| Compound | Symmetry | Theory | Result |
|---|---|---|---|
| Cs2ZnZr2F12·6H2O | P21/c | DFT (r2SCAN) | nearest neighbours (O–H) 0.97 Å; nearest neighbours (H–F) 1.67 Å; nearest neighbours (Zr–F) 1.98 Å; nearest neighbours (Zn–O) 2.10 Å; nearest neighbours (Cs–F) 2.97 Å |
| Mg(SH)Cl | P63mc | r²SCAN+rVV10 | nearest neighbours (H–S) 1.34 Å; nearest neighbours (Mg–S) 2.49 Å; nearest neighbours (Mg–Cl) 2.63 Å |
| ordered Ba0.75Ca0.25 | Immm | DFT (r2SCAN) | nearest neighbours (Ba–Ca) 4.14 Å |
| Sr2Mg12Zn7 | P-6 | DFT (r2SCAN) | nearest neighbours (Mg–Zn) 2.70 Å; nearest neighbours (Sr–Zn) 3.35 Å |
| Ag4Zn5 | I4/mmm | DFT (r2SCAN) | nearest neighbours (Ag–Zn) 2.67 Å; nearest neighbours (Zn–Zn) 2.71 Å |
| Ra2ScAmO6 | Fm-3m | DFT (r2SCAN) | nearest neighbours (Sc–O) 2.13 Å; nearest neighbours (Am–O) 2.14 Å; nearest neighbours (Ra–O) 3.02 Å |
| BiNiO3 | P21/m | r²SCAN+U | nearest neighbours (Ni–O) 2.04 Å; nearest neighbours (Bi–O) 2.09 Å |
| Ni5Rh3 | I-4m2 | DFT (r2SCAN) | nearest neighbours (Ni–Ni) 2.51 Å; nearest neighbours (Ni–Rh) 2.53 Å |
| RbAgAu2S2 | C2/m | r²SCAN+rVV10 | nearest neighbours (Au–S) 2.33 Å; nearest neighbours (Ag–S) 2.42 Å; nearest neighbours (Rb–S) 3.41 Å |
| C12H11N3OS | P-1 | r²SCAN+rVV10 | nearest neighbours (H–N) 1.03 Å; nearest neighbours (C–H) 1.08 Å; nearest neighbours (C–O) 1.24 Å; nearest neighbours (C–N) 1.30 Å; nearest neighbours (C–C) 1.37 Å; nearest neighbours (C–S) 1.71 Å |
| ZrS2I2 | P-1 | r²SCAN+rVV10 | nearest neighbours (S–S) 2.06 Å; nearest neighbours (Zr–S) 2.59 Å; nearest neighbours (Zr–I) 2.94 Å |
| RbYSnTe3 | P21/m | r²SCAN+rVV10 | nearest neighbours (Sn–Te) 2.84 Å; nearest neighbours (Y–Te) 3.04 Å; nearest neighbours (Rb–Te) 3.61 Å |
| Sc4Ir3Pt | R-3m | DFT (r2SCAN) | nearest neighbours (Sc–Ir) 2.77 Å; nearest neighbours (Sc–Pt) 2.81 Å |
| LaNdCu2O2Te2 | P4mm | DFT (r2SCAN) | nearest neighbours (Nd–O) 2.37 Å; nearest neighbours (La–O) 2.39 Å; nearest neighbours (Cu–Te) 2.64 Å |
| EuBr2·6H2O | P321 | r²SCAN+rVV10 | nearest neighbours (O–H) 0.97 Å; nearest neighbours (H–Br) 2.37 Å; nearest neighbours (Eu–O) 2.55 Å |
| KAl2Br8 | P-1 | r²SCAN+rVV10 | nearest neighbours (Al–Br) 2.28 Å; nearest neighbours (K–Br) 3.25 Å |
| TiNbPdCu | P4mm | DFT (r2SCAN) | nearest neighbours (Ti–Pd) 2.65 Å; nearest neighbours (Pd–Cu) 2.66 Å; nearest neighbours (Nb–Cu) 2.67 Å |
| Zr6Ga2Al | P-62m | DFT (r2SCAN) | nearest neighbours (Zr–Al) 2.78 Å; nearest neighbours (Zr–Ga) 2.81 Å |
| Mg7NiO8 | P4/mmm | r²SCAN+U | nearest neighbours (Mg–O) 2.09 Å; nearest neighbours (Ni–O) 2.10 Å |
| Nb2VC2 | C2/m | DFT (r2SCAN) | nearest neighbours (V–C) 1.98 Å; nearest neighbours (Nb–C) 2.13 Å |
| SrPd3Sb | Imma | DFT (r2SCAN) | nearest neighbours (Pd–Sb) 2.61 Å; nearest neighbours (Sr–Pd) 3.23 Å |
| ScHf3Se8 | C2/m | r²SCAN+rVV10 | nearest neighbours (Hf–Se) 2.66 Å; nearest neighbours (Sc–Se) 2.69 Å |
| Y6Si2BiTe3 | C2/m | r²SCAN+rVV10 | nearest neighbours (Y–Si) 2.84 Å; nearest neighbours (Y–Bi) 3.04 Å; nearest neighbours (Y–Te) 3.06 Å |
| B1 MgS | - | DFT (r2SCAN) | nearest neighbours (Mg–S) 2.60 Å |
| Pa2NHSe2 | Ibam | DFT (r2SCAN) | nearest neighbours (Pa–N) 2.30 Å; nearest neighbours (Pa–H) 2.45 Å; nearest neighbours (Pa–Se) 2.96 Å |
| C18H10F4N2O5Zn | P-1 | r²SCAN+rVV10 | nearest neighbours (H–O) 0.99 Å; nearest neighbours (H–C) 1.08 Å; nearest neighbours (C–O) 1.25 Å; nearest neighbours (C–F) 1.33 Å; nearest neighbours (N–C) 1.33 Å; nearest neighbours (C–C) 1.38 Å |
| CaIn2SnO6 | R3 | DFT (r2SCAN) | nearest neighbours (Sn–O) 2.07 Å; nearest neighbours (In–O) 2.11 Å; nearest neighbours (Ca–O) 2.26 Å |
| Sc4NiIrCu2 | R-3m | DFT (r2SCAN) | nearest neighbours (Sc–Cu) 2.76 Å; nearest neighbours (Sc–Ni) 2.76 Å; nearest neighbours (Sc–Ir) 2.78 Å |
| Nb3PdAu | I4mm | DFT (r2SCAN) | nearest neighbours (Nb–Pd) 2.76 Å; nearest neighbours (Nb–Au) 2.83 Å; nearest neighbours (Nb–Nb) 2.83 Å |
| Na3CeCr2Se6 | C2/m | DFT (r2SCAN) | nearest neighbours (Cr–Se) 2.61 Å; nearest neighbours (Na–Se) 2.84 Å; nearest neighbours (Ce–Se) 2.92 Å |
| Ba2PdHfO6 | Fm-3m | DFT (r2SCAN) | nearest neighbours (Pd–O) 2.02 Å; nearest neighbours (Hf–O) 2.07 Å; nearest neighbours (Ba–O) 2.89 Å |
| La12Ni6Zn | Im-3 | DFT (r2SCAN) | nearest neighbours (Ni–Ni) 2.57 Å; nearest neighbours (La–Ni) 2.74 Å; nearest neighbours (La–Zn) 3.65 Å |